crystal, symmetry, functional, result
Ca2Ir7Al12, P-6, r2SCAN, minimum iridium–aluminum bond distance d_min 2.45 angstrom; minimum calcium–aluminum bond distance d_min 3.08 angstrom
ZrP2O6F2, P-3m1, r2SCAN+rVV10, minimum phosphorus–oxygen bond distance d_min 1.51 angstrom; minimum phosphorus–fluorine bond distance d_min 1.55 angstrom; minimum zirconium–oxygen bond distance d_min 2.07 angstrom
thulium phosphide, Fm-3m, r2SCAN, minimum thulium–phosphorus bond distance d_min 2.79 angstrom
Mo3As7, Im-3m, r2SCAN, nearest-neighbour spacing d(As–As) 2.49 angstrom; minimum molybdenum–arsenic bond distance d_min 2.59 angstrom
Ag3Ni3TeO8, C2/m, r2SCAN+U, minimum tellurium–oxygen bond distance d_min 1.91 angstrom; minimum nickel–oxygen bond distance d_min 2.00 angstrom; minimum silver–oxygen bond distance d_min 2.07 angstrom
Mg3Ag2Ga4Al2, P-3m1, r2SCAN, minimum silver–gallium bond distance d_min 2.58 angstrom; minimum gallium–aluminum bond distance d_min 2.61 angstrom; minimum magnesium–gallium bond distance d_min 2.82 angstrom
BaCoGa2, Cmcm, r2SCAN, minimum cobalt–gallium bond distance d_min 2.49 angstrom; minimum barium–cobalt bond distance d_min 3.40 angstrom
HgNO3, P21, r2SCAN+rVV10, minimum nitrogen–oxygen bond distance d_min 1.22 angstrom; minimum mercury–oxygen bond distance d_min 2.21 angstrom
Mn2Rh3Si, Cmmm, r2SCAN, minimum rhodium–silicon bond distance d_min 2.50 angstrom; minimum manganese–rhodium bond distance d_min 2.56 angstrom
MgAl10O16, R3m, r2SCAN, minimum aluminum–oxygen bond distance d_min 1.75 angstrom; minimum magnesium–oxygen bond distance d_min 1.92 angstrom
Tl2Ag2ZrS4, C2/m, r2SCAN, minimum silver–sulfur bond distance d_min 2.48 angstrom; minimum zirconium–sulfur bond distance d_min 2.63 angstrom; minimum thallium–sulfur bond distance d_min 3.20 angstrom
Fe2Co4Ga2C, I4/mmm, r2SCAN, minimum cobalt–carbon bond distance d_min 1.90 angstrom; minimum iron–carbon bond distance d_min 1.94 angstrom; minimum cobalt–gallium bond distance d_min 2.55 angstrom